Simulation summary

Q: What does OFR2 give for TiAgAl3 (P3m1)?
A: The DOS within ~0.4 eV of E_F is 0.600 states/eV per atom.

Q: What does LDA (VWN) give for Ir4YSr (F-43m)?
A: The DOS within ~0.4 eV of E_F is 0.795 states/eV per atom.

Q: What does GGA-PBEsol give for the Sb_Sn defect (site 5 of 5) in ordered Sn0.5Ge0.4Si0.1 (Cm) (4% Sb substitution)?
A: The DOS within ~0.4 eV of E_F is 0.148 states/eV per atom.

Q: What does WC give for Ga4MoVZr (I-4m2)?
A: The DOS within ~0.4 eV of E_F is 0.534 states/eV per atom.

Q: What does r2SCAN+D3(BJ)+SOC give for the B_P defect in PdBaP (P2_13) (1-in-16 replacement)?
A: The DOS within ~0.4 eV of E_F is 0.408 states/eV per atom.

Q: What does r2SCAN+rVV10 give for the Fe_Co defect (6-fold site) in In4Co2Sc3 (P-6) (1-in-6 replacement)?
A: The DOS within ~0.4 eV of E_F is 0.558 states/eV per atom, the spin polarization near the Fermi level is -26.65 %, the total spin moment m_s of the cell is 4.091 μB and the largest atomic spin magnetic moment is 2.644 μB.

Q: What does r²SCAN give for the V_Mo^0 defect in Mo2TiGe6 (C222) (supercell size: 36 atoms)?
A: The DOS within ~0.4 eV of E_F is 0.386 states/eV per atom.

Task: estimate the DFT-LDA result for Sn2CrO6 (P4_2/mnm) (uniaxial ε_[110] = -2.4%, ε_⊥ = 0).
Answer: DOS within ~0.4 eV of E_F 0.252 states/eV per atom, spin polarization near the Fermi level 99.49 % and largest atomic spin magnetic moment 1.925 μB

Q: What does vdW-DF3-opt2 give for the V_N^0 defect in Zr4N (Pm-3m) (supercell size: 40 atoms)?
A: The DOS within ~0.4 eV of E_F is 0.900 states/eV per atom.

Q: What does GGA-PBEsol give for a two-dimensional crystal of H2CoO2 (120-degree spin ordering)?
A: The DOS within ~0.4 eV of E_F is 0.691 states/eV per atom and the largest atomic spin magnetic moment is 2.487 μB.

Task: estimate the HSE result for the Zn_Ca defect in Cu2CaO3 (Pmmn) (1-in-8 replacement) (remark: doubtful: the cell isn't fully relaxed).
Answer: DOS within ~0.4 eV of E_F 0.112 states/eV per atom

Task: estimate the r2SCAN+SOC result for the Pb_Pt defect in L12 Cu3Pt (1-in-8 replacement).
Answer: DOS within ~0.4 eV of E_F 0.304 states/eV per atom

Task: estimate the r²SCAN result for PbHf2KS6 (C2/c).
Answer: DOS within ~0.4 eV of E_F 0.477 states/eV per atom

Q: What does rev-vdW-DF2 give for Mo3TiSSe7 (Cm) (pressure: 2 GPa)?
A: The DOS within ~0.4 eV of E_F is 0.365 states/eV per atom.

Task: estimate the HISS result for the V_O^0 defect (5-fold site) in AlMg6O8 (Fm-3m) (supercell size: 60 atoms).
Answer: DOS within ~0.4 eV of E_F 0.346 states/eV per atom

Task: estimate the HSE result for Bi substituting for Ni in PdNiGe (P4/nmm) (1 in 8).
Answer: DOS within ~0.4 eV of E_F 0.350 states/eV per atom

Q: What does r2SCAN+D3(BJ) give for Sn2TaS2Se4 (P3m1)?
A: The DOS within ~0.4 eV of E_F is 0.239 states/eV per atom.

Q: What does HSE give for AlRh2Pt3 (Cmmm)?
A: The DOS within ~0.4 eV of E_F is 0.790 states/eV per atom.

Q: What does HISS give for Sr3Ti2AlO9 (P-3m1)?
A: The DOS within ~0.4 eV of E_F is 0.299 states/eV per atom.

Task: estimate the HSE result for As substituting for P in Ba4GeP (P4/mmm) (1 in 4).
Answer: DOS within ~0.4 eV of E_F 0.465 states/eV per atom

Task: estimate the GGA-PBEsol result for the V_Ti^0 defect (site 4 of 4) in Ti7CN6 (C2/m) (supercell size: 42 atoms).
Answer: DOS within ~0.4 eV of E_F 0.331 states/eV per atom

Q: What does r²SCAN give for the Ge_V defect in B2 RuV (Pm-3m) (6.25% Ge substitution) (remark: doubtful: the cells may be in different spin or electronic states, so their differences needn't come from the stated change)?
A: The DOS within ~0.4 eV of E_F is 0.915 states/eV per atom.

Q: What does r2SCAN+rVV10 give for AuFeMnC (P2/m)?
A: The DOS within ~0.4 eV of E_F is 0.492 states/eV per atom, the spin polarization near the Fermi level is -53.55 % and the largest atomic spin magnetic moment is 2.739 μB.

Task: estimate the r2SCAN+SOC result for ordered MgZn0.25Cd0.75Ga (P-43m).
Answer: DOS within ~0.4 eV of E_F 0.335 states/eV per atom

Task: estimate the GGA-PBEsol result for Cu2CaSi2 (Fmmm).
Answer: DOS within ~0.4 eV of E_F 0.314 states/eV per atom, G_H 59.04 GPa, Hill Young's modulus E_H 148.6 GPa, maximum zone-centre vibrational frequency of the computational cell 414.1 1/cm, VRH Poisson's ratio 0.259 and longitudinal sound speed in the polycrystalline material 6.213 km/s

Task: estimate the HSE result for the Ti_i^0 defect in TiZrCSe (P6_3mc) (supercell size: 32 atoms).
Answer: DOS within ~0.4 eV of E_F 0.267 states/eV per atom

Task: estimate the r²SCAN result for Sc2PdAu3 (P4mm).
Answer: DOS within ~0.4 eV of E_F 0.417 states/eV per atom

Task: estimate the r²SCAN result for Ta4CrFe3 (P4/mmm).
Answer: DOS within ~0.4 eV of E_F 0.715 states/eV per atom, spin polarization near the Fermi level 22.25 % and largest atomic spin magnetic moment 1.745 μB

Task: estimate the r2SCAN+rVV10 result for the Cu_Ni defect in Ni4PtMo (F-43m) (1-in-16 replacement).
Answer: DOS within ~0.4 eV of E_F 0.942 states/eV per atom

Q: What does DFT-LDA give for the O_i^0 defect in Bi2NiTi6 (P31m) (supercell size: 27 atoms)?
A: The DOS within ~0.4 eV of E_F is 0.973 states/eV per atom.

Task: estimate the HISS result for Ni2Rh4Ti2B (I4/mmm).
Answer: DOS within ~0.4 eV of E_F 0.419 states/eV per atom

Task: estimate the r²SCAN result for the Al_Pt defect in ZnPtHfMg (F-43m) (25% Al substitution).
Answer: DOS within ~0.4 eV of E_F 0.308 states/eV per atom